Simulation summary

MgLa$_{2}$Sn$_{8}$ [No. 65], germanium at the tin position (GeSn) (site 2 of 3), 1 in 24 by SevenNet-0 (machine-learned potential) → substitution energy 0.13 eV
IrSn2 on 3C-SiC(110) by r²SCAN → interface energy per unit area 2.23 J/m²
Zr$_{6}$CN$_{3}$ [No. 146] by r²SCAN → L* 69, a* value 2, CIELAB b* 0.00, C* 2
Pt3Cu2 [R-3m], at 8 GPa by EAM (force field) → lowest Γ-point phonon frequency excluding acoustic modes (imaginary reported as negative) 42.77 cm^-1
VF2 [P42/mnm] by r2SCAN+U → elastic constant C$_{11}$ 116 GPa, elastic constant C$_{12}$ 103 GPa, elastic constant C$_{13}$ 89.2 GPa, elastic constant C$_{33}$ 170 GPa, elastic constant C$_{44}$ 29.4 GPa, elastic constant C$_{66}$ 98.5 GPa
Sc$_{5}$Sb$_{4}$O [No. 71] by mBEEF → density of states within about 0.2 eV of the Fermi energy 0.327 states/eV per atom
Y2Ru3Ge5 [P4/mnc] by r²SCAN → density 8.12 g/cm^3, decomposition energy (negative if stable) 9 meV atom⁻¹, atomisation energy per atom 5.32 eV per atom, D(E$_{F}$) 0.29 per eV per atom
nickelous sulfate [No. 62] by HSE → maximum absolute local magnetic moment on Ni (atomic-sphere integration) 1.74 μB [experiment: NiSO4 (orthorhombic, Cmcm): ordered moment 2.1 μB (for Ni, 4.2 K)]